Calculations on Sc2Pd3Au4 (space group C2/m, monoclinic) with HISS+SOC yield a theoretical energy band gap of 0.00 eV.